ZrAl2 (P6/mmm) | HISS+SOC | calculated band gap: 0.00 eV [experimental value: ZrAl2 (P63/mmc): band gap 0 eV (a metal, no gap)]
Ni2LiIO6 (No. 146) | PBEsol+SOC | maximum local spin moment: 1.438 μ_B | maximum absolute site-resolved orbital moment m_orb: 0.141 μ_B
PdCuSb2 (P-3m1) | r2SCAN meta-GGA | modulus of rigidity: 28.7 GPa | elastic modulus (E): 78.5 GPa | negative ratio of transverse to axial strain: 0.37 | crystallographic density Dx: 8.57 g/cm³ | bulk modulus under hydrostatic loading: 98.4 GPa | universal anisotropic index: 0.53
Pb2Cd2Sb3P (No. 5) | r2SCAN+rVV10 | modulus of rigidity: 18 GPa | elastic modulus (E): 47 GPa
BaV2O8Se (No. 62) | r2SCAN meta-GGA | me* (DOS): 4.4 m_e | conduction-band effective DOS at 300 K: 2.3e+20 per cm³ | splitting between the lowest and second-lowest conduction bands: 0.00 eV | effective hole mass: 10 m_e | density-of-states mass md* for holes: 11 m_e | effective DOS Nv (T = 300 K): 9.6e+20 per cm³
BiSbF6 (No. 38) | DFT (PBEsol) (remark: doubtful: the cell and its end members may not have kept one structure) | energy relative to the composition-weighted average of BiF3 and SbF3 in their Cmcm forms: 6.119 meV/atom
AuPt9Fe2 (No. 123) | r2SCAN meta-GGA | DOS at EF: 0.72 per eV per atom
LaPtZn (Pnma) | r2SCAN meta-GGA | calculated band gap: 0.00 eV
Ba2CuZnSb2F14 (C2/c) | r2SCAN meta-GGA | E above hull: 67 meV/atom | cohesive energy of the solid: 4.23 eV/atom | crystallographic density Dx: 4.97 g/cm³ | formation energy E_f calculated with spin–orbit coupling (SOC): -2.884 eV/atom
film of CaSi2 on AlGaN2(10-10) | r2SCAN meta-GGA | interfacial energy per unit area (γ_int): 0.66 J/m^2
MnBC5O5Cl2 (No. 43) | HSE06 hybrid DFT | calculated band gap: 4.96 eV
TiS2(0001) on CuInSe2(101) | r2SCAN+rVV10 | separation work: 0.325 J/m^2 | shortest film–substrate distance: 2.22 Å | interface dipole potential step ΔV: 0.911 eV
MgTe2(110)/TiPtGe(110) heterointerface | r2SCAN+rVV10 with HSE06 band edges | hole barrier from MgTe2 into TiPtGe: -0.199 eV | electron barrier from TiPtGe into MgTe2: 0.0392 eV
Li12Na3RbSi4O16 (No. 87), 600 K | r2SCAN meta-GGA | 50% thermal conductivity accumulation frequency: 54 cm^-1 | 90% thermal conductivity accumulation frequency: 221 cm^-1
Er(0001) on Ti3AlC(100) | r2SCAN+rVV10 | separation work: 3.05 J/m^2 | shortest film–substrate distance: 2.35 Å | contact potential difference Φ(Er) − Φ(Ti3AlC): -0.89 eV
Fe3Ba3SbSi2O14 (No. 150) | r2SCAN+U | lowest optical phonon frequency at Γ: 65 cm^-1
Cr2AlC(10-10) on Zn2SnO4(100) [spinel (110)] | r2SCAN+rVV10 (remark: this method failed a lab check: work of separation) | separation work: 1.75 J/m^2
Au5Pd3 (No. 65) | r2SCAN meta-GGA | ωp: 6.50 eV | √⟨v_F²⟩: 9.04 ×10⁵ m/s | ρ0λ product: 11.0 ×10⁻¹⁶ Ω m² | lowest free-carrier plasma energy: 6.37 eV | ħω_p (max): 6.57 eV | figure of merit ρλ along the optimal transport axis: 10.6 ×10⁻¹⁶ Ω m²
In2ZnAg2 (No. 15) | r2SCAN meta-GGA | average Bader volume per Ag atom: 19.7 Å3 | average Bader volume per Zn atom: 16.1 Å3 | average Bader volume per In atom: 21.6 Å3
AlFeAg2O4 (No. 164), 600 K | r2SCAN+U | median mean free path (MFP) of heat-conducting phonons: 17 nm | median group speed of heat-conducting phonon modes: 3.9 km/s | median τ of heat-carrying phonons: 4.6 ps
ordered Hf0.5Zr0.5O2 (No. 119), external pressure of 5 GPa | DFT (PBEsol) | wavenumber of the lowest-lying optical phonon at the Brillouin zone centre (negative if imaginary): 119.0 cm^-1 | lattice thermal conductivity at 300 K, averaged over x, y and z: 10.93 W/mK | in-plane (⊥ c) lattice thermal conductivity at 300 K: 13.82 W/mK | c-axis κ_lat at 300 K: 5.145 W/mK | direction-averaged lattice contribution to the thermal conductivity at 300 K with every element isotopically pure: 10.98 W/mK
Y6Ge2Te3S (No. 12) | r2SCAN+rVV10 | ρ × λ (worst axis): 41.4 ×10⁻¹⁶ Ω m²
beta-ZrSi(111) surface, top layer Si, then Zr | r2SCAN meta-GGA | γ_surf: 1.60 J/m^2
Ra3AlO5 (I4/mcm) | r2SCAN meta-GGA | DOS at EF: 0.48 per eV per atom
Mn4Sr3BaO12 (No. 166) | HSE06, on the structure from r2SCAN+U | high-frequency dielectric constant: 7.59
Y2LaTe4 (No. 63) | r2SCAN+rVV10 | average Bader volume per La atom: 24.5 Å3 | average Bader volume per Y atom: 16.6 Å3 | average Bader volume per Te atom: 43.4 Å3
YLaO3 (No. 187) | PET-MAD-S 1.6 (machine-learned potential) | volume: 20.6 Å^3/atom
a-Si0.8Ta0.2O2.1 gate dielectric on 4H-SiC | r2SCAN meta-GGA (remark: a learned potential made the glass) | ρ (insulator): 3.264 g/cm³ | high-frequency dielectric constant of the insulator: 2.460
Al3P2As (C222), at 4.5 GPa | PET-OMat-S (machine-learned potential) | lattice thermal conductivity at 300 K, averaged over x, y and z: 37.02 W/mK | direction-averaged lattice contribution to the thermal conductivity at 300 K with every element isotopically pure: 37.02 W/mK
Ru2PdRbO8 (No. 12) | r2SCAN meta-GGA | formation energy per atom: -0.95 eV/atom
Bi2MgBa2 (No. 72), electrons | r2SCAN + SOC (remark: The undoped crystal's own electrons and holes change the coefficient by 10 μV/K or more up to 10¹⁸ per cm³ at 600 K and up to 10¹⁹ at 900 K, and the second set's often at heavier doping and lower temperature too. Those values hang on the gap, and on giving electrons and holes the same relaxation time. r2SCAN usually makes a gap too narrow. HSE06 gives these bands a gap of 0.51 eV) | S at carrier concentration 1e+18 cm⁻³ and T = 300 K: -425 μV/K | S at carrier concentration 1e+19 cm⁻³ and T = 300 K: -237 μV/K | S at carrier concentration 1e+20 cm⁻³ and T = 300 K: -116 μV/K | S at carrier concentration 1e+21 cm⁻³ and T = 300 K: -45 μV/K
In2NaBr3 (No. 71) | LAK | electron band mass: 0.48 m_e